DFT results

Q: What does HSE06 give for Ga3Pt3Zr2Hf [Amm2, #38]?
A: The density of states within about 0.2 eV of the Fermi level is 0.171 states/eV per atom.

Q: What does RPA+ on r2SCAN's orbitals give for silver interstitial migration in lithium tantalate (rhombohedral, doubly positive, unpaired electrons: 1) (remark: this method missed its lab check)?
A: The migration barrier (within the (0 0 1) plane) is 1.70 eV.

Task: estimate the HSE06+D3(BJ) result for tetragonal H4NI.
Answer: energy of formation -0.61 eV/atom
Experimentally, H4NI (Fm-3m) has a formation enthalpy of -201.4 kJ/mol (298 K).

Q: What does r²SCAN give for AuYP2 [P4/nmm, #129]?
A: The plasma frequency is 4.92 eV, the rms Fermi velocity is 9.63 ×10⁵ m/s, the resistivity times mean free path is 21.4 ×10⁻¹⁶ Ω m², the lowest plasma frequency is 1.27 eV, the highest plasma frequency is 5.96 eV and the resistivity times mean free path along best axis is 14.7 ×10⁻¹⁶ Ω m².

Q: What does HSE06 give for antiperovskite Ca3BiN [Pm-3m]?
A: The theoretical least direct gap is 1.05 eV, the theoretical band gap with spin-orbit coupling is 0.63 eV, the density is 4.88 g/cm³ and the energy above competing phases is -135 meV/atom.

Q: What does r²SCAN give for Al2Ga2Mg3 [Immm, #71]?
A: The mean interband ε2 from 800 to 2500 nm is 55.

Task: estimate the PET-OMAD-S+D3(BJ) (machine-learned potential) result for TiSi2C3 [P3m1, #156].
Answer: bulk modulus 197 GPa

Q: What does PBEsol give for TiAg3F7 [R3m, #160]?
A: The mean electron mass is 0.64 m_e.

Task: estimate the r²SCAN result for Co2La6Ge [Immm, #71].
Answer: mean Bader charge (La) 0.77 e, mean Bader charge (Co) -1.46 e and mean Bader charge (Ge) -1.72 e

Q: What does r2SCAN+rVV10 give for MgDyRbTe3 [Cmcm, #63] (remark: 4f levels left out)?
A: The energy above hull is 9 meV/atom, the density is 5.16 g/cm³ and the formation energy with spin-orbit coupling is -1.420 eV/atom.

Task: estimate the r²SCAN result for SnIn2Sr3Ge [Imm2, #44] (lattice fixed to that of Sr3Al2SnGe).
Answer: lowest optical phonon at the zone centre (negative if imaginary) 39.04 cm⁻¹

Task: estimate the HSE06 result for titanium at the tantalum position in TaCoSr2O6 [Fm-3m, #225] (remark: further charges may be stable).
Answer: transition level above valence band (0/-1) 0.93 eV and transition level below conduction band (0/-1) 3.05 eV

Task: estimate the PBEsol result for a neutral aluminum-on-zinc antisite (next to 2 Al, 2 Mo and 6 Zn) in Al3Zn9Mo2 [P-3m1, #164] (42-atom host supercell, chemical potentials taken from the elemental phases).
Answer: defect formation energy -0.08 eV

Q: What does PET-MAD-S 1.6 (machine-learned potential) give for SrGeF6 [R-3m]?
A: The volume is 12.4 Å³/atom.

Q: What does r2SCAN+SOC give for TaGe(0 0 1) [P2_13, #198] (film thickness 5.1 Å)?
A: The work function is 4.06 eV.

Task: estimate the PBEsol result for In3Na2BrCl4 [C2/m, #12].
Answer: mean electronic relative permittivity 4.797 and long-wavelength refractive index (mean over directions) 2.190